{"formula": "Er2O2Se (01-11)/La2SiO5 (10-1) junction", "xc": "r2SCAN+rVV10 with HSE06 band edges", "remark": "4f levels left out", "valence-band edge of Er2O2Se above that of La2SiO5 [eV]": 2.20, "conduction-band edge of Er2O2Se above that of La2SiO5 [eV]": -1.06}
{"formula": "AlGaN2 (100) [wurtzite (11-20)]/HfO2 (011) [Pbca] junction, lattice match 2", "xc": "r2SCAN+rVV10 with HSE06 band edges", "valence-band edge of AlGaN2 above that of HfO2 [eV]": 1.91, "conduction-band edge of AlGaN2 above that of HfO2 [eV]": 0.294}
{"formula": "Fd-3m ZnFe2O4(100) on P-4m2 AlGaAs2(100) [zincblende (110)]", "xc": "r2SCAN+rVV10 with HSE06 band edges", "valence-band edge of ZnFe2O4 above that of AlGaAs2 [eV]": -1.21, "conduction-band edge of ZnFe2O4 above that of AlGaAs2 [eV]": -0.07}
{"formula": "CuInSe2 (110)/CuAlTe2 (110) junction", "xc": "r2SCAN+rVV10", "valence-band edge of CuInSe2 above that of CuAlTe2 [eV]": -0.15}
{"formula": "Pm-3m ScF3(110) on I-4 BAsO4(100)", "xc": "r2SCAN+rVV10 with HSE06 band edges", "valence-band edge of ScF3 above that of BAsO4 [eV]": -0.760, "conduction-band edge of ScF3 above that of BAsO4 [eV]": 1.29}
{"formula": "CuInSe2 (110)/AlInAs2 (100) [zincblende (110)] junction", "xc": "HSE06", "remark": "not checked against measurements", "valence-band edge of CuInSe2 above that of AlInAs2 [eV]": -0.14, "conduction-band edge of CuInSe2 above that of AlInAs2 [eV]": -0.81}
{"formula": "LaN (100)/Y2MoO6 (100) junction", "xc": "r2SCAN+rVV10 with HSE06 band edges", "valence-band edge of LaN above that of Y2MoO6 [eV]": 2.06, "conduction-band edge of LaN above that of Y2MoO6 [eV]": -0.63}
{"formula": "ZrCl2 (0001)/Ho2O2Se (0001) junction", "xc": "r2SCAN+rVV10 with HSE06 band edges", "remark": "4f levels left out", "valence-band edge of ZrCl2 above that of Ho2O2Se [eV]": 0.425, "conduction-band edge of ZrCl2 above that of Ho2O2Se [eV]": -1.17}